Simulation summary

Crystal, Symmetry, Theory, Result
rhombohedral MgB, No. 166, r²SCAN, resistivity temperature coefficient α at room temperature 0.56 % per K; 77 K resistivity 0.26 μΩ cm; resistivity of a 8 nm nanowire along the most favorable of the three axes at room temperature 19 μΩ cm; current-weighted average electron MFP ⟨ℓ⟩ at room temperature 29 nm; Drude momentum relaxation time at room temperature 25 fs; electronic thermal conductivity from the Wiedemann–Franz law at room temperature 130 W m-1 K-1
famatinite Cu3SbS4, No. 121, PBEsol + SOC, resistivity temperature coefficient α at room temperature 0.37 % per K; 77 K resistivity 13 μΩ cm; current-weighted average electron MFP ⟨ℓ⟩ at room temperature 6.7 nm; Drude momentum relaxation time at room temperature 18 fs; electronic thermal conductivity from the Wiedemann–Franz law at room temperature 9.0 W m-1 K-1; plasma energy ħω_p 1.8 eV
ThSi2-type barium digermanide, No. 141, r²SCAN, resistivity temperature coefficient α at room temperature 0.35 % per K; 77 K resistivity 23 μΩ cm; resistivity of a 8 nm nanowire along the most favorable of the three axes at room temperature 120 μΩ cm; current-weighted average electron MFP ⟨ℓ⟩ at room temperature 3.1 nm; Drude momentum relaxation time at room temperature 5.9 fs; electronic thermal conductivity from the Wiedemann–Franz law at room temperature 6.6 W m-1 K-1
tetragonal TbRu2Si2, No. 139, r²SCAN, resistivity temperature coefficient α at room temperature 0.38 % per K; 77 K resistivity 2.2 μΩ cm; resistivity of a 8 nm nanowire along the most favorable of the three axes at room temperature 21 μΩ cm; current-weighted average electron MFP ⟨ℓ⟩ at room temperature 9.3 nm; Drude momentum relaxation time at room temperature 14 fs; electronic thermal conductivity from the Wiedemann–Franz law at room temperature 49 W m-1 K-1